Computed values

melilite-type BeCa<sub>2</sub>O<sub>7</sub>Si<sub>2</sub> was studied in DFT (r2SCAN), where its S<sub>vib</sub> at 50 K equals 7 J/(mol K), its S<sub>vib</sub> at 100 K equals 37 J/(mol K), its S<sub>vib</sub> at 200 K equals 110 J/(mol K), its S<sub>vib</sub> at 298 K equals 179 J/(mol K), its S<sub>vib</sub> at 600 K equals 341 J/(mol K) and its S<sub>vib</sub> at 1000 K equals 480 J/(mol K). rock salt NZr (Fm-3m, no. 225) was studied in DFT (r2SCAN), where its S<sub>vib</sub> at 50 K equals 1.4 J/(mol K), its S<sub>vib</sub> at 100 K equals 8.4 J/(mol K), its S<sub>vib</sub> at 200 K equals 24.8 J/(mol K), its S<sub>vib</sub> at 298 K equals 39.2 J/(mol K), its S<sub>vib</sub> at 600 K equals 70.0 J/(mol K) and its S<sub>vib</sub> at 1000 K equals 94.6 J/(mol K). Measurements on it find a standard entropy of 9.29 cal/(mol K) (S(298.15 K) - S(0 K)). α-BN<sub>6</sub>P<sub>3</sub> was studied in DFT (r2SCAN), where its S<sub>vib</sub> at 50 K equals 1 J/(mol K), its S<sub>vib</sub> at 100 K equals 9 J/(mol K), its S<sub>vib</sub> at 200 K equals 42 J/(mol K), its S<sub>vib</sub> at 298 K equals 81 J/(mol K), its S<sub>vib</sub> at 600 K equals 194 J/(mol K) and its S<sub>vib</sub> at 1000 K equals 303 J/(mol K). Within DFT (r2SCAN), NaCl-type HoN is found to have a S<sub>vib</sub> at 50 K of 3.6 J/(mol K), a S<sub>vib</sub> at 100 K of 13.8 J/(mol K), a S<sub>vib</sub> at 200 K of 33.4 J/(mol K), a S<sub>vib</sub> at 298 K of 49.0 J/(mol K), a S<sub>vib</sub> at 600 K of 80.6 J/(mol K) and a S<sub>vib</sub> at 1000 K of 105.4 J/(mol K). Within r2SCAN+rVV10, H<sub>6</sub>MgO<sub>16</sub>S<sub>4</sub> (P2<sub>1</sub>/c, no. 14) is found to have a S<sub>vib</sub> at 50 K of 43 J/(mol K), a S<sub>vib</sub> at 100 K of 122 J/(mol K), a S<sub>vib</sub> at 200 K of 267 J/(mol K), a S<sub>vib</sub> at 298 K of 389 J/(mol K), a S<sub>vib</sub> at 600 K of 691 J/(mol K) and a S<sub>vib</sub> at 1000 K of 972 J/(mol K). Within DFT (r2SCAN), Bi<sub>2</sub>ClNdO<sub>4</sub> (P4/mmm, no. 123) is found to have a S<sub>vib</sub> at 50 K of 25.6 J/(mol K), a S<sub>vib</sub> at 100 K of 75.2 J/(mol K), a S<sub>vib</sub> at 200 K of 160.0 J/(mol K), a S<sub>vib</sub> at 298 K of 224.0 J/(mol K), a S<sub>vib</sub> at 600 K of 352.0 J/(mol K) and a S<sub>vib</sub> at 1000 K of 451.2 J/(mol K). KNdSiS4 (P21) was studied in r2SCAN+rVV10, where its S<sub>vib</sub> at 50 K equals 25.9 J/(mol K), its S<sub>vib</sub> at 100 K equals 74.2 J/(mol K), its S<sub>vib</sub> at 200 K equals 155.4 J/(mol K), its S<sub>vib</sub> at 298 K equals 213.5 J/(mol K), its S<sub>vib</sub> at 600 K equals 327.6 J/(mol K) and its S<sub>vib</sub> at 1000 K equals 414.4 J/(mol K). Ba<sub>4</sub>F<sub>2</sub>O<sub>3</sub> (C2/m, no. 12) was studied in DFT (r2SCAN), where its S<sub>vib</sub> at 50 K equals 41.4 J/(mol K), its S<sub>vib</sub> at 100 K equals 114.3 J/(mol K), its S<sub>vib</sub> at 200 K equals 231.3 J/(mol K), its S<sub>vib</sub> at 298 K equals 312.3 J/(mol K), its S<sub>vib</sub> at 600 K equals 463.5 J/(mol K) and its S<sub>vib</sub> at 1000 K equals 576.9 J/(mol K). BaLaTe<sub>4</sub> (C2/m, no. 12) was studied in r2SCAN+rVV10, where its S<sub>vib</sub> at 50 K equals 58.8 J/(mol K), its S<sub>vib</sub> at 100 K equals 136.8 J/(mol K), its S<sub>vib</sub> at 200 K equals 232.8 J/(mol K), its S<sub>vib</sub> at 298 K equals 291.0 J/(mol K), its S<sub>vib</sub> at 600 K equals 394.8 J/(mol K) and its S<sub>vib</sub> at 1000 K equals 471.0 J/(mol K). laurionite-type HIOSr was studied in DFT (r2SCAN), where its S<sub>vib</sub> at 50 K equals 24.4 J/(mol K), its S<sub>vib</sub> at 100 K equals 54.0 J/(mol K), its S<sub>vib</sub> at 200 K equals 96.4 J/(mol K), its S<sub>vib</sub> at 298 K equals 126.4 J/(mol K), its S<sub>vib</sub> at 600 K equals 185.6 J/(mol K) and its S<sub>vib</sub> at 1000 K equals 231.2 J/(mol K). Within r2SCAN+rVV10, CrNb<sub>2</sub>S<sub>6</sub> (C2/m, no. 12) is found to have a S<sub>vib</sub> at 50 K of 22.5 J/(mol K), a S<sub>vib</sub> at 100 K of 68.4 J/(mol K), a S<sub>vib</sub> at 200 K of 165.6 J/(mol K), a S<sub>vib</sub> at 298 K of 240.3 J/(mol K), a S<sub>vib</sub> at 600 K of 387.0 J/(mol K) and a S<sub>vib</sub> at 1000 K of 499.5 J/(mol K). Within r2SCAN+U+rVV10, Al<sub>2</sub>Cl<sub>8</sub>Ti (C2/c, no. 15) is found to have a S<sub>vib</sub> at 50 K of 54 J/(mol K), a S<sub>vib</sub> at 100 K of 136 J/(mol K), a S<sub>vib</sub> at 200 K of 267 J/(mol K), a S<sub>vib</sub> at 298 K of 361 J/(mol K), a S<sub>vib</sub> at 600 K of 540 J/(mol K) and a S<sub>vib</sub> at 1000 K of 678 J/(mol K). Cd<sub>2</sub>SeTe<sub>2</sub>Zn (Cmc2<sub>1</sub>, no. 36) was studied in r2SCAN+rVV10, where its S<sub>vib</sub> at 50 K equals 51.6 J/(mol K), its S<sub>vib</sub> at 100 K equals 116.4 J/(mol K), its S<sub>vib</sub> at 200 K equals 206.4 J/(mol K), its S<sub>vib</sub> at 298 K equals 263.4 J/(mol K), its S<sub>vib</sub> at 600 K equals 366.0 J/(mol K) and its S<sub>vib</sub> at 1000 K equals 442.2 J/(mol K). Mg(ClO3)2·2H2O (P21/c) was studied in r2SCAN+rVV10, where its S<sub>vib</sub> at 50 K equals 22 J/(mol K), its S<sub>vib</sub> at 100 K equals 72 J/(mol K), its S<sub>vib</sub> at 200 K equals 168 J/(mol K), its S<sub>vib</sub> at 298 K equals 249 J/(mol K), its S<sub>vib</sub> at 600 K equals 432 J/(mol K) and its S<sub>vib</sub> at 1000 K equals 591 J/(mol K). Within r2SCAN+U, O<sub>10</sub>P<sub>2</sub>SrV<sub>2</sub> (Fdd2, no. 43) is found to have a S<sub>vib</sub> at 50 K of 10 J/(mol K), a S<sub>vib</sub> at 100 K of 51 J/(mol K), a S<sub>vib</sub> at 200 K of 150 J/(mol K), a S<sub>vib</sub> at 298 K of 238 J/(mol K), a S<sub>vib</sub> at 600 K of 442 J/(mol K) and a S<sub>vib</sub> at 1000 K of 616 J/(mol K). Cr<sub>4</sub>LaSe<sub>8</sub> (R-3m, no. 166) was studied in DFT (r2SCAN), where its S<sub>vib</sub> at 50 K equals 57 J/(mol K), its S<sub>vib</sub> at 100 K equals 168 J/(mol K), its S<sub>vib</sub> at 200 K equals 346 J/(mol K), its S<sub>vib</sub> at 298 K equals 465 J/(mol K), its S<sub>vib</sub> at 600 K equals 686 J/(mol K) and its S<sub>vib</sub> at 1000 K equals 850 J/(mol K).